formula & symmetry & method & result \\
\hline
Mo6KS8 & No. 148 & DFT-r2SCAN & unit cell volume (hexagonal axes) 886.5 Å³; number of atoms in the cell 45 \\
V2TiS6 & No. 162 & r2SCAN+rVV10 & unit cell volume 162.6 Å³; number of atoms in the cell 9 \\
Cr5Mn & Cmmm & PET-OMat-S (machine-learned potential) & unit cell volume 137.8 Å³; number of formula units Z 2; volume per atom 11.48 Å³ \\
Al4InP5 & No. 82 & DFT (LDA) & unit cell volume 419.3 Å³; number of formula units Z 2 \\
Rb2NiF6 & Fm-3m & DFT-r2SCAN & unit cell volume (36 atoms) 594.7 Å³; volume per atom 16.52 Å³ \\
VWC2 & No. 25 & DFT-r2SCAN & unit cell volume 39.37 Å³; number of formula units Z 1 \\
KGeSb & No. 186 & DFT-PBEsol & unit cell volume (Z = 2) 188.4 Å³ \\
K6B2Sb2AsP & No. 1 & SevenNet-l3i5 (machine-learned potential) & unit cell volume 404.3 Å³; number of formula units Z 1 \\
alpha-PbO2-type GeO2 & Pbcn & r2SCAN+D3(BJ) & unit cell volume (12 atoms) 108.8 Å³; volume per atom 9.064 Å³ \\
InCl3 & No. 12 & rev-vdW-DF2 & unit cell volume (Z = 4) 427.8 Å³; volume per atom 26.74 Å³ \\
Al2AsSb & P3m1 & PET-MAD-S 1.6 (machine-learned potential) & unit cell volume 104.8 Å³; number of atoms in the cell 4 \\
Na6Si3OS8 & No. 14 & DFT-HSE06 & unit cell volume (Z = 4) 1615 Å³; volume per atom 22.43 Å³ \\
ReTlO4 & No. 121 & DFT-r2SCAN & unit cell volume 245.3 Å³; number of formula units Z 2 \\
NaKC2N2 & No. 15 & DFT-PBEsol & unit cell volume 449.9 Å³; number of formula units Z 4 \\
Ru9VNb2 & No. 123 & DFT-r2SCAN & unit cell volume (12 atoms) 169.9 Å³ \\
alpha-AgGaO2 & R-3m & r2SCAN+rVV10 & unit cell volume (hexagonal axes) 142.1 Å³; number of atoms in the cell 12 \\
MgSc5Se6 & C2/m & DFT-r2SCAN & unit cell volume 489.2 Å³; number of formula units Z 2 \\
PbSb2Te4 & No. 166 & r2SCAN+rVV10 & unit cell volume (hexagonal axes) 692.2 Å³; number of atoms in the cell 21 \\
Au2WSiTe5 & P-1 & r2SCAN+rVV10 & unit cell volume 993.6 Å³; number of formula units Z 4; volume per atom 27.60 Å³ \\
GdTaO4 & P2/c & DFT-PBE & unit cell volume (12 atoms) 155.3 Å³ \\
CoTiO3 & R-3 & DFT-PBEsol & unit cell volume (hexagonal axes, 30 atoms) 297.2 Å³ \\
IrSeBr & No. 59 & rVV10 & unit cell volume 144.5 Å³; number of formula units Z 2 \\
GaAl3As2N2 & No. 42 & DFT-PBE & unit cell volume 530.1 Å³; number of formula units Z 4 \\
Ru7Ti2Sc2As6 & No. 69 & DFT-r2SCAN & unit cell volume 1038 Å³; number of atoms in the cell 68; volume per atom 15.26 Å³ \\
Ni12PtCoMn2 & No. 139 & DFT-PBE & unit cell volume 368.6 Å³; number of atoms in the cell 32 \\
Nb3Rh3Cs2Te12 & No. 1 & r2SCAN+rVV10 & unit cell volume (Z = 1) 693.6 Å³ \\
IrGeAs & No. 31 & DFT-r2SCAN & unit cell volume (Z = 2) 102.4 Å³ \\
In2LaGe2 & No. 164 & optB88-vdW & unit cell volume 133.9 Å³; number of formula units Z 1 \\
CeRu4B4 & P42/nmc & DFT-r2SCAN & unit cell volume (Z = 2) 211.0 Å³ \\
SnCu3 & No. 221 & PET-OMAD-S (machine-learned potential) & unit cell volume 55.33 Å³; number of atoms in the cell 4 \\
In3La & No. 221 & PBE+D3 & unit cell volume 105.5 Å³; number of formula units Z 1; volume per atom 26.37 Å³ \\
Rh3P3I5Cl & No. 157 & rVV10 & unit cell volume (Z = 1) 308.2 Å³ \\